Calculated properties

Q: What does PET-OMAD-S (machine-learned potential) give for BeCuAuSiSe4 in #82 (remark: doubtful: the cell and its end members may not have kept one structure)?
A: The mixing energy relative to BeCu2SiSe4 and BeAu2SiSe4 in the I-42m structure is 2.306 meV/atom.

Q: What does r²SCAN give for Rh2NbIn in #225?
A: The total magnetic moment per atom is 0.28 μB/atom.

Task: estimate the r²SCAN result for the M-type lutetium tantalate(010) surface.
Answer: surface energy per unit area 0.79 J/m²

Task: estimate the r²SCAN with HSE06 band edges result for interstitial N in GaAl2N3 in Cm (in the growth that favours it most) (remark: further charges may be stable).
Answer: formation energy (E_F = E_g/2) 5.58 eV

Task: estimate the r²SCAN result for YRe4Si2 in P42/mnm.
Answer: density of electronic states at ε_F 0.49 per eV per atom

Task: estimate the r²SCAN+rVV10 result for Ba3Pd2Sb4 in C2/m.
Answer: elastic stiffness C44 21.4 GPa, elastic stiffness C55 29.3 GPa, elastic stiffness C66 21.5 GPa, elastic stiffness C15 -11.8 GPa, elastic stiffness C25 -13.1 GPa and elastic stiffness C35 -9.3 GPa

Q: What does r²SCAN+rVV10 give for La2PS in #166?
A: The sulfur electric field gradient (V_zz) is -0.64 ×10²¹ V/m², the EFG asymmetry parameter η at the S site is 0.00, the abs(C_Q) for S is 1.08 MHz and the highest-frequency S NQR line is 0.539 MHz.

Task: estimate the r²SCAN result for Nb2Mn3Co in #166.
Answer: unscreened plasma frequency 1.72 eV, square root of the mean-square Fermi velocity 1.31 ×10⁵ m/s, product of resistivity and mean free path 23.5 ×10⁻¹⁶ Ω m², ħω_p,min 1.66 eV, plasma frequency along the direction where it is highest 1.84 eV and figure of merit ρλ along the optimal transport axis 21.2 ×10⁻¹⁶ Ω m²